Compound & Space group & Theory & Result \\
\hline
TiTa intermetallic & Cmmm & GGA-PBEsol & conventional cell volume 341.3 Å³; number of formula units Z 10 \\
CaCu4Sb2 (calcium copper antimonide) & P4_2/mnm & r2SCAN meta-GGA & unit cell volume (14 atoms) 253.9 Å³ \\
SrAgRhH6 & F-43m & PET-OMAD-S (machine-learned potential) & unit cell volume 362.8 Å³; number of atoms in the cell 36 \\
FeIr8 intermetallic & I4/mmm & SevenNet-0 (machine-learned potential) & cell volume V (18 atoms) 254.6 Å³; volume per atom 14.15 Å³ \\